Mg3NbIr4 (space group P4/mmm), Pb substituting for Mg (site 3 of 3), 1 in 12 by HISS → D(E) averaged from about 0.4 eV below to about 0.4 eV above EF 0.133 states/eV per atom
MgHgTe2 (space group P3m1) by PET-MAD-S 1.6 (machine-learned potential) → C44 11.52 GPa, Poisson's ratio (Voigt–Reuss–Hill average) 0.335, longitudinal sound speed in the polycrystalline material 3.113 km/s, vt (polycrystal) 1.549 km/s, Debye temperature from elastic constants 158.6 K
NiAs2 (space group C2/c, monoclinic) by PET-OMAD-S (machine-learned potential) → lowest Γ-point phonon frequency excluding acoustic modes (imaginary reported as negative) 30.31 cm-1
W2O5 (space group C2/c, monoclinic) by r²SCAN → total magnetic moment per atom 0.0 μ_B/atom
AlNiSm3S7 (space group P63, hexagonal) by r²SCAN → m* of holes parallel to the (001) plane 2.1 mₑ, hole effective mass along [001] 4.0 mₑ
Ge2Si7C3 (space group Cm, monoclinic) by GGA-PBEsol → atomic volume 15 Å³/atom
murdochite-type MnNi6O8 by r²SCAN+U → square root of the per-axis mean-square displacement (MSD) of Ni at 298 K 0.062 Å, square root of the per-axis mean-square displacement (MSD) of Mn at 298 K 0.053 Å, square root of the per-axis mean-square displacement (MSD) of O at 298 K 0.067 Å
VTaB4 (space group P6/mmm, hexagonal) by r²SCAN → mean net atomic charge of Ta from Bader analysis 1.55 e, mean net atomic charge of V from Bader analysis 1.29 e, mean net atomic charge of B from Bader analysis -0.71 e
PbSe3 (space group P21/m) by r²SCAN+rVV10 and r²SCAN → αe 0.448, conduction-band polaron binding energy 6.6 meV, polaronic electron mass 0.25 mₑ, mean LO phonon frequency ωLO 15 meV
amorphous Zr–O (33.3 at.% Zr and 66.7 at.% O), B(i) by HSE (remark: this method missed its lab check; a learned potential made the glass) → standard deviation over sites of the vertical charge transition level above the VBM, charge +1 to +2 0.42 eV
IrY3Si2 (space group Pnma, orthorhombic), 193Ir Mössbauer spectrum by r²SCAN → Ir Mössbauer shift δ (w.r.t. Ir metal) 1.31 mm/s
CaBaGeSe4 (space group P21/m, monoclinic) by r²SCAN+rVV10 → magnitude of the Ca quadrupole coupling constant 1.73 MHz, highest nuclear quadrupole resonance frequency of calcium 0.347 MHz, Vzz at the Ge nucleus 1.65 ×10²¹ V/m², EFG asymmetry parameter η at the Ge site 0.33, magnitude of the Ge quadrupole coupling constant 7.81 MHz, highest nuclear quadrupole resonance frequency of germanium 1.29 MHz